DFT results

cubic NiScAs (space group F-43m, #216) / r2SCAN+rVV10 / formation energy: -1.09 eV per atom
rhombohedral CoNiAc2O6 (space group R-3, #148) / PBE+U / volume: 12.4 Å³ per atom
Bi4ZrTi2O12 (space group Aea2) / DFT (r2SCAN) / net magnetic moment: 0.00 μB per atom
Mg4Ni6SiP (space group R-3m) / DFT (PBEsol) / volume: 12.7 Å³ per atom
tetragonal ZnCo (space group P4/mmm, #123) / DFT (r2SCAN) / density: 8.55 g/cm³ / cohesive energy: 3.09 eV/atom / states at Fermi level: 0.349 per eV per atom
CsHfOF3 (space group P-62m) / r2SCAN+rVV10 / volume: 18.6 Å³ per atom
Sr2Cu6P5 (space group I4/mmm) / r2SCAN+rVV10, from the Fermi surface / mean plasma frequency: 3.11 eV
W2GeSi3 (space group Amm2) / AM05 (remark: doubtful: the k-mesh, or the interpolation on it, may be too coarse) / density of states within about 0.2 eV of the Fermi level: 0.127 states/eV per atom
K2ThAs2 (space group P-3m1) / DFT (PBE) / density: 3.74 g/cm³ / energy above competing phases: 58 meV/atom / cohesive energy: 3.54 eV/atom / states at Fermi level: 0.38 per eV per atom
monoclinic Sb4S3Te3 (space group Cm, #8), two-dimensional (2D) nanosheet, 2 layers / PET-OMat-S+D3(BJ) (machine-learned potential) / cleavage energy: 0.42 J/m²
rhombohedral GaBAs2 (space group R3m, #160), +3% uniaxial strain along [0001] / DFT (r2SCAN) / energy relative to the unstrained cell: 10.70 meV/atom / uniaxial stress, positive in tension: 6.223 GPa
hexagonal Nb3NaB8 (space group P6/mmm, #191) / DFT (r2SCAN) / phonon-limited resistivity at 300 K along the best direction in r2SCAN: 10.62 μΩ cm / ratio of the highest to the lowest resistivity by direction in r2SCAN: 1.97 / phonon-limited resistivity at 77 K by Ziman's formula in r2SCAN: 0.99 μΩ cm / rise of the phonon-limited resistivity with temperature at 300 K in r2SCAN: 0.492 % per K / Drude lifetime of the electrons at 300 K in r2SCAN: 19.9 fs / plasma energy in r2SCAN: 3.94 eV
tetragonal AlBP2 (space group P-4m2, #115), -2% uniaxial strain along [100] / GLLB-SC / calculated smallest direct gap: 0.983 eV
wurtzite BN, at 5 GPa / DFT (r2SCAN) / hole mass (harmonic mean over directions): 0.666 m_e
monoclinic Cu8Rb3Se6 (space group C2/m, #12) / DFT (r2SCAN) / formation energy: -0.56 eV per atom
tetragonal CrMgLiF6 (space group P42nm, #102), double counting: following, kelvin: 600 / PBEsol+DMFT at 600 K / magnetic ions' share of the states at the poorer edge of the gap by DMFT, taken as 0 if there is no gap or a wide band sets it: 87 % / mean lasting moment of the Cr atoms by DMFT: 2.9 μB